DFT results

In1 Mn1 S3 Ti1 in Cmcm, No. 63 / r²SCAN / magnitude of the In quadrupole coupling constant 81.9 MHz / highest NQR transition frequency for In 13.6 MHz / principal EFG component V_zz at the Ti site 1.49 ×10²¹ V/m² / asymmetry parameter of the electric field gradient at Ti 0.45 / magnitude of the Ti quadrupole coupling constant 8.88 MHz / highest NQR transition frequency for Ti 1.86 MHz